formula  symmetry  method  result
Bi3SbSe6  R3m  GFN1-xTB (tight binding)  unit cell volume (hexagonal axes) 767.6 Å³; number of atoms in the cell 30; volume per atom 25.59 Å³
Bi2O2S  R-3m  PBE+D3(BJ)  volume of the unit cell (hexagonal axes, 15 atoms) 290.8 Å³
hexagonal Ti-Rh-Ga compound TiRhGa  P63/mmc  DFT (r2SCAN)  unit-cell volume (12 atoms) 175.9 Å³
rock-salt ScN  Fm-3m  DFT-PBEsol  cell volume V 89.47 Å³; number of atoms in the cell 8